* Ba3Al2P4 (C2/c): r²SCAN+rVV10 ρ 3.94 g/cc, energy relative to the most stable decomposition products 12 meV/atom, cohesive energy 4.33 eV/atom; vs observed: Ba3Al2P4 (orthorhombic): density = 4.042 g/cm³ (200 K, calculated from X-ray cell)
* Na2LiVF6 (C2/m): r²SCAN+U ΔH_f -3.14 eV/atom
* MoS2 incorporating 10% WS2 and 10^20.7 tantalum atoms per cm³, grown at 1100 °C with anion share 1 under a hydrogen pressure of 10^−2 bar and subsequently heat-treated at 500 °C: VASP (PBEsol) (remark: hydrogen from H2 or its compound with the anion, whichever gives it the lower chemical potential) log₁₀(p/cm⁻³) 20.70, acceptor energy level 0.0992 eV, common logarithm of the solubility per cubic centimeter 20.72, supersaturation (μ − μ_sat) -0.0115 eV
* MgSr2As2 (#36): r²SCAN+rVV10 ρ 4.07 g/cc, energy relative to the most stable decomposition products -22 meV/atom, cohesive energy 3.65 eV/atom
* cubic perovskite cesium cadmium fluoride, +2% biaxial strain parallel to (001): rSCAN computed smallest direct gap 5.150 eV
* tungstenite (tungsten disulfide) (#194), 2D slab, 1L: GLLB-SC computed smallest direct gap 2.459 eV; vs observed: bulk WS2 (P63/mmc): smallest direct gap = 1.98 eV (300 K, A exciton transition energy, exciton binding not added)
* Be2IrNi (#225): r²SCAN root mean square Fermi velocity 8.98 10⁵ m/s
* K2SrO4 (#122): r²SCAN ρ 3.01 g/cc, cohesive energy 3.64 eV/atom
* defect chalcopyrite CdGa2S4 (I-4), at 6 GPa: HSE03 computed smallest direct gap 3.338 eV; vs observed: CdGa2S4 (I-4) at ambient pressure: smallest direct gap = 3.44 eV (direct, optical absorption)
* LiRh2Ge (Fm-3m): GGA-PBEsol ρ 9.54 g/cc, total density of states (TDOS) at E_F 0.26 per eV per atom
* rutile-type rhodium dioxide: r²SCAN V/N 10.4 Å³ per atom
* Mg3Al5 (Amm2): EAM (force field) (remark: doubtful: it relaxed to a cell whose proportions differ from the given one's by over 8%) ω_max(Γ) of the simulation cell 356.9 cm^-1, alloy formation energy referenced to the P63/mmc phases of magnesium and aluminum 127.2 meV/atom
* Cs2RbBiF6 (P21/c): HSE computed E_g (direct) 6.44 eV, computed E_g (with SOC) 5.44 eV
* WTaS4 (#25): rev-vdW-DF2 ρ 6.74 g/cc, energy relative to the most stable decomposition products 37 meV/atom, total density of states (TDOS) at E_F 0.42 per eV per atom
* MnSm2SbO7 (#74): r²SCAN+U ρ 7.02 g/cc, energy relative to the most stable decomposition products 12 meV/atom
* Tl2AuPd3Se (#129): r²SCAN line resistivity at 8 nm linewidth and 300 K (square cross-section, r2SCAN) 65.1 μΩ cm